r2SCAN0 predicts that Al2Ba3O5Br2 [I4/mmm] has a magnetic moment per formula unit of 0.00 μB.

PBEsol gives Al15PdY16O48 [P-1] (remark: the magnetic order is undecided) a magnetic moment of 1.00 μB/formula unit.

PBE predicts that Ir5FeSc2B2 [P4/mbm] has a total spin moment per formula unit of 4.28 μB.

r2SCAN+rVV10 gives Na3SCl [P63mc] a net magnetisation per formula unit of 0.00 μ_B.

r2SCAN+rVV10 gives PuRb2Cl6 [P63mc] (remark: the magnetic order is undecided) a magnetic moment per formula unit of 4.00 μB.

r2SCAN gives AcTaSiO6 [P312] a magnetic moment of 0.00 μB/formula unit.

r2SCAN+rVV10 gives AuNa5O2Se [P4/mmm] a total spin moment of 0.00 μB per formula unit.

r2SCAN gives Ba3GaS4Cl [I4/mcm] a magnetic moment of 0.00 μB/formula unit.

r2SCAN+rVV10 predicts that thallium monotelluride [Fm-3m] has a net magnetic moment of 0.00 μB/formula unit.

r2SCAN+rVV10 gives Gd5N [R-3m] a total magnetic moment of 8.96 μB/formula unit.

r2SCAN+D4 predicts that niobium triiodide [Pmmn] has a magnetic moment per formula unit of 0.00 μB.

r2SCAN gives Ba2CuGe2O7 [P-421m] (remark: the magnetic order is undecided) a magnetic moment per formula unit of 0.00 μB.

r2SCAN+rVV10 predicts that AgTl3K3Br8 [C2/m] has a net magnetisation of 0.00 μB per formula unit.

PBE predicts that Sr2Sn [P-62m] has a net magnetic moment of 0.00 μB per formula unit.

PBEsol gives Fe5Pb [P-3m1] (remark: another spin order may be lower) a net magnetisation of 11.50 μB per formula unit.

r2SCAN predicts that MoTiHf [Amm2] has a total magnetic moment per formula unit of 0.00 μB.

r2SCAN predicts that Nb4TaGe3 [I4/mcm] has a magnetic moment of 0.00 μB/formula unit.

PBEsol predicts that Co3CrS6 [R-3] (remark: another spin order may be lower) has a total magnetic moment of 0.72 μB/formula unit.

r2SCAN predicts that Pb2Rb2O3 [I213] has a magnetic moment of 0.00 μB per formula unit.

r2SCAN gives LiGd2Os [Fm-3m] a magnetic moment of 14.67 μB/formula unit.

r2SCAN gives Nd2O2S [P-3m1] (remark: 4f moments left out) a total magnetic moment of 0.00 μB per formula unit.

r2SCAN+rVV10 gives YTc3Si2 [Cmcm] a net moment of 0.00 μB/formula unit.

r2SCAN gives PtNi9Zr2 [P-4m2] a net magnetisation of 2.93 μB per formula unit.

r2SCAN+U predicts that V2Mg3O5 [C2/m] has a total spin moment of 0.00 μB/formula unit.